First-principles data

1. ZB indium(III) phosphide, H at an interstitial site neighboring Se replacing P: HSE06 E_b (Se_P (q = +1) + Hᵢ (q = +1) -> (Se_P-Hᵢ) (q = +2), > 0 is attractive) -0.41 eV, E_b (Se_P (q = +1) + Hᵢ (q = -1) -> (Se_P-Hᵢ) (q = 0), > 0 is attractive) 0.59 eV
2. CoRh2Zn in P4/mmm: MACE-MPA-0 (machine-learned potential) lowest optical-branch frequency at the BZ center (negative for an imaginary mode) -33.21 1/cm